Calculated properties

With r2SCAN with HSE06 band edges, we obtain for V_O in Zn2BeO3 [Imm2, #44] (Wyckoff position 2b at (0, 0.5, 0.3)) (remark: further charges may be stable) an emission bandwidth at 300 K for hole capture by a center of charge +1 of 0.67 eV.
With r2SCAN with HSE06 band edges, we obtain for F_S in 3R beta-CuSCN (remark: further charges may be stable) a PL band width W(300 K) for electron capture by the 0 state of 0.43 eV.
With r2SCAN with HSE06 band edges, we obtain for F_O in Sr4Ta2O9 [P6_3/m, #176] (Wyckoff position 12i (0.08, 0.35, 0.6)) an emission bandwidth at 300 K for hole capture by a center of charge 0 of 0.75 eV.
With r2SCAN with HSE06 band edges, we obtain for Y_Sr in SrAlF5 [P2_1/c, #14] (4e (0.26, 0.72, 0.54)) an emission bandwidth at 300 K for hole capture by a center of charge 0 of 0.82 eV.
With r2SCAN with HSE06 band edges, we obtain for N_W in Mg3WN4 [Pmn2_1, #31] an emission bandwidth at 300 K for hole capture by a center of charge -1 of 0.55 eV.
With r2SCAN+rVV10 with HSE06 band edges, we obtain for Se vacancy in příbramite (CuSbSe2) [Pnma] (site 4c at 0.12 0.25 0.32) (remark: further charges may be stable) an emission bandwidth at 300 K for hole capture by a center of charge +1 of 0.26 eV.
Calculations on V_Ga in InGa7O12 [P-1, #2] (Wyckoff position 2i (0.16, 0.67, 0.05)) with r2SCAN with HSE06 band edges yield an emission bandwidth at 300 K for hole capture by a center of charge -1 of 0.58 eV.
Calculations on interstitial Li in PdSe2O5 [C2/c] with r2SCAN+rVV10 with HSE06 band edges (remark: further charges may be stable) yield an emission bandwidth at 300 K for hole capture by a center of charge 0 of 0.50 eV.
Calculations on Cl on O's site in Bi2TeO6 [P21/c] (site 4e at 0.26 0.78 0.1) with r2SCAN with HSE06 band edges yield an emission bandwidth at 300 K for hole capture by a center of charge -1 of 0.65 eV.
With r2SCAN+rVV10 with HSE06 band edges, we obtain for Na on Ba's site in Ba3P2Se8 [P21/c] (site 4e at 0.42 0.52 0.33) a PL band width W(300 K) for electron capture by the 0 state of 0.50 eV.
With r2SCAN with HSE06 band edges, we obtain for V_Ca in CaAl2SiO6 [Cc, #9] a PL band width W(300 K) for electron capture by the -1 state of 0.80 eV.
With r2SCAN+rVV10 with HSE06 band edges, we obtain for Cl on S's site in AlPS4 [P-42c] an emission bandwidth at 300 K for hole capture by a center of charge -1 of 0.49 eV.
With r2SCAN with HSE06 band edges, we obtain for N_O in GaAl3O6 [R-3, #148] (frac. coords [0.01, 0.71, 0.37], Wyckoff symbol 18f) (remark: further charges may be stable) a PL band width W(300 K) for electron capture by the 0 state of 0.78 eV.
With r2SCAN+rVV10 with HSE06 band edges, we obtain for V_Th in K2ThSeS2 [C2/m, #12] (remark: further charges may be stable) a PL band width W(300 K) for electron capture by the -3 state of 0.46 eV.
Calculations on Sr_Mg in SrMg2S3 [P-3m1, #164] with r2SCAN with HSE06 band edges yield a PL band width W(300 K) for electron capture by the +1 state of 0.55 eV.
With r2SCAN with HSE06 band edges, we obtain for Cl_O in Ca4Ta2O9 [P2_1/c, #14] (4e (0.17, 0.17, 0.55)) (remark: further charges may be stable) an emission bandwidth at 300 K for hole capture by a center of charge 0 of 0.68 eV.
With r2SCAN with HSE06 band edges, we obtain for Sb_Ge in Ge2ON2 [Cmc2_1, #36] an emission bandwidth at 300 K for hole capture by a center of charge 0 of 0.72 eV.
Calculations on N_O in tetragonal YOF [P4/nmm, #129] with r2SCAN with HSE06 band edges yield a PL band width W(300 K) for electron capture by the 0 state of 0.73 eV.
Calculations on Zn_Ba in BaZn2Si2O7 [Cmcm, #63] with r2SCAN with HSE06 band edges yield a PL band width W(300 K) for electron capture by the +1 state of 0.76 eV.
With r2SCAN with HSE06 band edges, we obtain for Nb_Hf in RbHfF5 [Cmce, #64] an emission bandwidth at 300 K for hole capture by a center of charge 0 of 0.76 eV.
Calculations on Se_i in Sc2TeSe2 [Immm, #71] with r2SCAN+rVV10 with HSE06 band edges (remark: further charges may be stable) yield an emission bandwidth at 300 K for hole capture by a center of charge -1 of 0.41 eV.
With r2SCAN with HSE06 band edges, we obtain for C_N in β-GaN (remark: further charges may be stable) a PL band width W(300 K) for electron capture by the 0 state of 0.38 eV.
Calculations on V_Se in ZnBe3Se4 [P-43m, #215] with r2SCAN with HSE06 band edges (remark: further charges may be stable) yield a PL band width W(300 K) for electron capture by the +2 state of 0.47 eV.
Calculations on F_O in In2MoO6 [P4_2/mnm, #136] (Wyckoff 4f, x = 0.28, y = 0.28, z = 0) with r2SCAN with HSE06 band edges (remark: further charges may be stable; Its formation energy is below zero at every Fermi level, so either the crystal takes up this defect in bulk, or a competing phase that would limit it isn't listed) yield an emission bandwidth at 300 K for hole capture by a center of charge 0 of 0.54 eV.
With r2SCAN with HSE06 band edges, we obtain for Sm on Al's site in Al2GeO4F2 [Pnma] a PL band width W(300 K) for electron capture by the +1 state of 0.84 eV.
Calculations on Se_N in beta-Si3N4 (Wyckoff position 2c at (1/3, 2/3, 0.25)) with r2SCAN with HSE06 band edges (remark: further charges may be stable) yield an emission bandwidth at 300 K for hole capture by a center of charge -1 of 0.71 eV.
With r2SCAN with HSE06 band edges, we obtain for Mo_i in α-Bi2Mo3O12 (remark: further charges may be stable) a PL band width W(300 K) for electron capture by the +6 state of 0.55 eV.
Calculations on Ba_Tb in BaTb2S4 [Pnma, #62] (4c site (0.07, 0.25, 0.39)) with r2SCAN+rVV10 with HSE06 band edges (remark: further charges may be stable) yield a PL band width W(300 K) for electron capture by the 0 state of 0.45 eV.
Calculations on Li_Zn in Zn4B6O13 [I-43m, #217] with r2SCAN with HSE06 band edges (remark: further charges may be stable) yield a PL band width W(300 K) for electron capture by the 0 state of 0.91 eV.
With r2SCAN with HSE06 band edges, we obtain for Sn_Mg in kesterite Cu2MgSnSe4 (remark: further charges may be stable) an emission bandwidth at 300 K for hole capture by a center of charge +1 of 0.28 eV.
With r2SCAN+rVV10 with HSE06 band edges, we obtain for Te_Cd in Cd5TeS4 [I-4m2, #119] (on the 2a site, fractional coordinates 0, 0, 0) (remark: further charges may be stable) a PL band width W(300 K) for electron capture by the +1 state of 0.39 eV.
With r2SCAN with HSE06 band edges, we obtain for Sr_Ag in Ag2VO2(AsO4) [P-1, #2] (Wyckoff position 2i (0.31, 0.6, 0.65)) (remark: further charges may be stable) an emission bandwidth at 300 K for hole capture by a center of charge 0 of 0.53 eV.